DFT results

| compound | space group | functional | remark | result |
|---|---|---|---|---|
| Sr3La3Sc3Ge2SiO18 | P3 | DFT-r2SCAN | - | net moment 0.00 μB/formula unit |
| Ru5Al2 | R-3m | DFT (LDA) | another spin order may be lower | total magnetic moment per formula unit 1.41 μB |
| ZnAl2As2Te | Cmc21 | r2SCAN+rVV10 | - | magnetic moment 0.00 μB/formula unit |
| NiMn3Sn2(PO4)6 | P1 | r2SCAN+U | - | net magnetic moment 0.00 μB per formula unit |
| LiNiZnSi | F-43m | DFT-r2SCAN | - | net magnetic moment 0.00 μB per formula unit |
| TiFe2Zn | P4/mmm, #123 | DFT-PBEsol | doubtful | net magnetisation per formula unit 2.41 μB |
| Rb4MoS4 | P-43m, #215 | AM05 | another spin order may be lower | total magnetic moment per formula unit 2.00 μB |
| CsMnP3O9 | P-6c2, #188 | DFT-r2SCAN | - | total magnetic moment 0.00 μB per formula unit |
| Mn2PCl | P-6m2, #187 | DFT-PBE | - | total magnetic moment 0.00 μB per formula unit |
| BaAlOsO6 | P312, #149 | DFT-r2SCAN | - | net moment per formula unit 0.00 μB |
| plutonium hexaboride | P4/mmm, #123 | DFT (LDA) | - | total spin moment per formula unit 0.00 μB |
| Bi3VO7 | P-1, #2 | r2SCAN+rVV10 | - | total magnetic moment 0.00 μB/formula unit |
| double perovskite Ba2CoWO6 | - | r2SCAN+U | - | magnetic moment per formula unit 0.00 μB |
| NiSn2Te3 | Cm | r2SCAN+rVV10 | - | total magnetic moment 0.00 μB per formula unit |
| Bi2TiFeO6 | Amm2, #38 | revTPSS | another spin order may be lower | total spin moment 4.0 μB/formula unit |
| NiBe4B | R3m | DFT-r2SCAN | - | total spin moment 0.00 μB/formula unit |
| (PH3I2)(PI2Cl) | P1 | r2SCAN+D4 | - | net moment 0.00 μB/formula unit |
| KNbSe2 | P2_1/m, #11 | r2SCAN+rVV10 | - | total spin moment 0.00 μB per formula unit |
| CdFeO2 | Pmmm, #47 | DFT-PBEsol | - | magnetic moment per formula unit 0.00 μB |
| IrCo2Al3 | P4/mmm, #123 | DFT-PBEsol | - | magnetic moment per formula unit 0.27 μB |
| YCu2Ge2 | I4/mmm, #139 | DFT-r2SCAN | - | net magnetisation per formula unit 0.00 μB |
| Ba2Hf3S8 | C2/m, #12 | r2SCAN+rVV10 | - | net magnetic moment 0.00 μB per formula unit |
| Ru3Co2NiCu2 | C222, #21 | SCAN | another spin order may be lower | magnetic moment per formula unit 4.81 μB |
| GaSi22O44(AsO4) | C2, #5 | DFT-r2SCAN | - | net magnetisation per formula unit 0.00 μB |